According to r2SCAN, Cu2MnTe4 (space group Imma) has an intraband plasma frequency of 3.78 eV, a Fermi-surface rms average of v_F of 4.70 ×10⁵ m/s, a ρλ of 17.1 ×10⁻¹⁶ Ω m², a min. plasma freq. of 3.65 eV, an ω_p,max of 3.94 eV and a product of resistivity and electron mean free path along the most favourable axis of 16.2 ×10⁻¹⁶ Ω m².
At the r2SCAN level, Li4Np3VSe8 (space group R-3m) shows an intraband plasma frequency of 1.21 eV, a Fermi-surface rms average of v_F of 2.58 ×10⁵ m/s, a ρλ of 89.9 ×10⁻¹⁶ Ω m², a min. plasma freq. of 0.15 eV, an ω_p,max of 1.48 eV and a product of resistivity and electron mean free path along the most favourable axis of 60.3 ×10⁻¹⁶ Ω m².